Calculated properties

DFT-r2SCAN predicts that Sr2In7Ge (space group P-4m2) has a real part of the relative permittivity at 633 nm of -0.06 and an optical dielectric constant (imaginary part, 633 nm) of 24. DFT-r2SCAN gives Ga₇Mg₃ (space group C2/m, #12) a real part of the relative permittivity at 633 nm of -42 and an optical dielectric constant (imaginary part, 633 nm) of 24. DFT-r2SCAN predicts that RhZr₆Te₂ (space group P6̄2m, #189) has a real part of the relative permittivity at 633 nm of 2.3 and an optical dielectric constant (imaginary part, 633 nm) of 24. DFT-r2SCAN gives Rh₄RuSc₅ (space group P4/mmm, #123) a real part of the relative permittivity at 633 nm of -5.5 and an optical dielectric constant (imaginary part, 633 nm) of 10. DFT-r2SCAN predicts that Cu15Zn4Si (space group P4/mmm) has a real part of the relative permittivity at 633 nm of -13 and an optical dielectric constant (imaginary part, 633 nm) of 5.4. DFT-r2SCAN gives Al₈Cu₃La₃ (space group Immm, #71) a real part of the relative permittivity at 633 nm of -0.38 and an optical dielectric constant (imaginary part, 633 nm) of 29. r2SCAN+rVV10 predicts that Bi₃Pt₂Sr₂ (space group C2/m, #12) has a real part of the relative permittivity at 633 nm of -3.9 and an optical dielectric constant (imaginary part, 633 nm) of 20. DFT-r2SCAN gives Rh₃NiLa₂ (space group R3̄m, #166) a real part of the relative permittivity at 633 nm of -5.6 and an optical dielectric constant (imaginary part, 633 nm) of 25. DFT-r2SCAN gives ZnPtIr₂Sc₄ (space group R3̄m, #166) a real part of the relative permittivity at 633 nm of -3.7 and an optical dielectric constant (imaginary part, 633 nm) of 9.9. r2SCAN+rVV10 predicts that MnCrS4 (space group C2/m) has a real part of the relative permittivity at 633 nm of 6.4 and an optical dielectric constant (imaginary part, 633 nm) of 9.5. DFT-r2SCAN predicts that Au₂ScSb (space group P4/mmm, #123) has a real part of the relative permittivity at 633 nm of -4.6 and an optical dielectric constant (imaginary part, 633 nm) of 19. DFT-r2SCAN gives Al₇Ag₅ (space group Amm2, #38) a real part of the relative permittivity at 633 nm of -24 and an optical dielectric constant (imaginary part, 633 nm) of 24.